At the GGA-PBEsol level, Fe3Ni (R-3m, #166) shows a cell volume V (hexagonal axes, 12 atoms) of 132.2 Å³.
According to r2SCAN meta-GGA, CaCu2Sb2 (I4/mmm, #139) has a cell volume V of 219.9 Å³ and a number of atoms in the cell of 10.
According to GGA-PBEsol, Y3FeC (Cmcm) has a cell volume V of 402.6 Å³ and a number of formula units Z of 4.
According to GGA-PBE, ordered Si0.5Sn0.5 (P6_3mc, #186) has a cell volume V of 112.3 Å³ and a number of atoms in the cell of 4.
According to DFT-LDA, rocksalt indium(III) phosphide has a cell volume V of 160.2 Å³, a number of formula units Z of 4 and a volume per atom of 20.02 Å³.
According to r2SCAN meta-GGA, NbCoB (Pnma, #62) has a cell volume V of 130.2 Å³, a number of atoms in the cell of 12 and a volume per atom of 10.85 Å³.
According to SCAN, LaTiBiO6 (P312, #149) has a cell volume V (9 atoms) of 128.9 Å³.
At the WC level, platinum (Fm-3m, #225) shows a cell volume V (4 atoms) of 60.36 Å³ and a volume per atom of 15.09 Å³.
At the r2SCAN meta-GGA level, delafossite CuRhO2 shows a cell volume V (hexagonal axes) of 140.4 Å³, a number of atoms in the cell of 12 and a volume per atom of 11.70 Å³.
At the PET-OMat-S (machine-learned potential) level, TiNbWAl (F-43m, #216) shows a cell volume V (Z = 4) of 266.1 Å³ and a volume per atom of 16.63 Å³.
According to GGA-PBEsol, Sr2TaTiNi2As4 (C222, #21) has a cell volume V of 395.9 Å³ and a number of formula units Z of 2.
According to r2SCAN meta-GGA, Ti4Ag3 (I4/mmm) has a cell volume V (Z = 2) of 239.4 Å³.
According to DFT-LDA, perovskite KZnF3 (Pm-3m) has a cell volume V of 63.49 Å³ and a number of formula units Z of 1.
According to HSE06 hybrid DFT, CsCl-type SrSe (Pm-3m) has a cell volume V of 54.90 Å³ and a number of formula units Z of 1.
At the r2SCAN meta-GGA level, Y2Sc2C2N (C2/m, #12) shows a cell volume V (14 atoms) of 230.2 Å³.
According to PET-MAD-S 1.6 (machine-learned potential), Al4P3As (P-4m2) has a cell volume V of 168.8 Å³ and a number of formula units Z of 1.